Simulation summary

Formula & Symmetry & Theory & Remark & Magnetic moment per formula unit [μB] \\
\hline
Sn$_{2}$Fe$_{6}$GeSi$_{3}$ & P$\bar{6}$m2 & DFT (PBEsol) & another spin order may be lower & 6.20 \\
Li3BN2 & P42/mnm & hybrid DFT (HSE06) & - & 0.00 \\
SnPu$_{2}$ & P6$_{3}$/mmc & DFT (r2SCAN) & - & 12.01 \\
Zr3TiO8 & Fmm2 & DFT (r2SCAN) & - & 0.00 \\
PtNi$_{7}$Fe$_{4}$ & P$\bar{1}$ & DFT (r2SCAN) & - & 17.39 \\
Ti$_{4}$H$_{3}$ & I$\bar{4}$3d & DFT (PBEsol) & - & 0.00 \\
Rb$_{2}$B$_{3}$C$_{22}$ & Cmmm & DFT (r2SCAN) & - & 0.00 \\
OsMn$_{2}$Si & Pmmm & DFT-LDA & another spin order may be lower & 2.07 \\
EuB$_{6}$ & Pm$\bar{3}$m & PBE0 & - & 7.0 \\
Ga$_{16}$Rh$_{7}$V$_{6}$ & Fm$\bar{3}$m & DFT (PBE) & another spin order may be lower & 12.53 \\
Mn4Cu & I4/mmm & DFT (r2SCAN) & - & 0.00 \\
AuCuPdTi & I$\bar{4}$m2 & DFT-LDA & - & 0.31 \\
W$_{2}$EuSi$_{2}$C & P4/mmm & DFT (r2SCAN) & - & 6.61 \\
RuCu$_{2}$AgF$_{8}$ & P$\bar{1}$ & DFT (r2SCAN) & - & 3.0 \\
MgSr$_{2}$O$_{2}$I$_{2}$ & I4/mmm & HSEsol & - & 0.00 \\
FeBr$_{4}$ & Cmmm & r2SCANh & - & 0.00 \\